DFT results

formula & space group & method & elastic Debye temperature [K] \\
\hline
HgZnMg$_2$Si$_4$As$_8$ & No. 6 & N12 & 279.3 \\
NaBiF4 & I41/amd & DFT (PBEsol) & 282.2 \\
LiZnInSe3 & Cm & DFT (PBEsol) & 215.4 \\
AuNb & No. 62 & DFT (PBEsol) & 272.3 \\
W$_3$TiSi$_8$ & No. 47 & DFT (PBEsol) & 622.3 \\
Co$_2$RhTi & No. 123 & DFT (PBEsol) & 528.1 \\
BiMoTi$_2$Zr$_4$ & No. 38 & DFT (PBEsol) & 254.2 \\
LaGaOSe2 & Pbcm & DFT (PBEsol) & 300.7 \\